Formula, Symmetry, Functional, Shear modulus [GPa], Elastic modulus (E) [GPa]
ZrInGeTe, "P4/nmm, no. 129", r²SCAN, 42, 103